With r2SCAN+rVV10, we obtain for a-Zn$_{0.73}$Si$_{0.27}$O$_{1.27}$ (remark: a learned potential made the glass) a specific heat capacity in the harmonic approximation at 100 K of 0.251 J/g·K, a specific heat capacity in the harmonic approximation at 150 K of 0.356 J/g·K, a specific heat capacity in the harmonic approximation at 200 K of 0.436 J/g·K, a specific heat capacity in the harmonic approximation at 250 K of 0.498 J/g·K, a specific heat capacity in the harmonic approximation at 300 K of 0.546 J/g·K and a specific heat capacity in the harmonic approximation at 400 K of 0.611 J/g·K.
With DFT-PBEsol, we obtain for Ag$_2$RhCu in P4mm an aggregate compressional wave velocity V$_P$ of 4.498 km/s, a polycrystalline transverse sound velocity of 2.083 km/s and a Debye temperature derived from elastic moduli of 286.2 K.
Calculations on CoNiZn$_2$ in P4/mmm with DFT-r2SCAN yield a lightness (L*) of 78, a color coordinate a* of 2, a CIELAB b* (+ yellow, − blue) of 9 and a C*$_{ab}$ of 9.
With DFT-r2SCAN, we obtain for TiGa$_2$ in I4$_1$/amd a computed energy gap of 0.00 eV.